BaYZn4 [P6/mmm] was studied in r²SCAN, where its interband ε2 (0.5 eV) equals 57, its interband ε2 (0.75 eV) equals 43, its interband ε2 (1 eV) equals 30, its interband ε2 (1.25 eV) equals 20, its interband ε2 (1.5 eV) equals 16 and its interband ε2 (2 eV) equals 15.
Sc3Cu2Ga4 [C2/m] was studied in r²SCAN, where its interband ε2 (0.5 eV) equals 43, its interband ε2 (0.75 eV) equals 30, its interband ε2 (1 eV) equals 40, its interband ε2 (1.25 eV) equals 30, its interband ε2 (1.5 eV) equals 23 and its interband ε2 (2 eV) equals 15.
Within r²SCAN, ScZn2Ga [P4/mmm] is found to have an interband ε2 (0.5 eV) of 33, an interband ε2 (0.75 eV) of 23, an interband ε2 (1 eV) of 22, an interband ε2 (1.25 eV) of 21, an interband ε2 (1.5 eV) of 17 and an interband ε2 (2 eV) of 19.
Within r²SCAN, Ba2Au3Sn [Imm2] is found to have an interband ε2 (0.5 eV) of 44, an interband ε2 (0.75 eV) of 29, an interband ε2 (1 eV) of 27, an interband ε2 (1.25 eV) of 17, an interband ε2 (1.5 eV) of 15 and an interband ε2 (2 eV) of 12.
Within r²SCAN, Ti4RhPd [Cmmm] is found to have an interband ε2 (3 eV) of 12 and an interband ε2 (5 eV) of 9.0.
Cu8Ge3 [C2/m] was studied in r²SCAN, where its interband ε2 (0.5 eV) equals 142, its interband ε2 (0.75 eV) equals 79, its interband ε2 (1 eV) equals 39, its interband ε2 (1.25 eV) equals 25, its interband ε2 (1.5 eV) equals 18 and its interband ε2 (2 eV) equals 12.
CaPd5Sb3 [Cmcm] was studied in r²SCAN, where its interband ε2 (0.5 eV) equals 67, its interband ε2 (0.75 eV) equals 55, its interband ε2 (1 eV) equals 38, its interband ε2 (1.25 eV) equals 29, its interband ε2 (1.5 eV) equals 24 and its interband ε2 (2 eV) equals 15.
Within r²SCAN, Zr3NiRhPtAl3 [P-6] is found to have an interband ε2 (0.5 eV) of 17, an interband ε2 (0.75 eV) of 18, an interband ε2 (1 eV) of 37, an interband ε2 (1.25 eV) of 37, an interband ε2 (1.5 eV) of 31 and an interband ε2 (2 eV) of 28.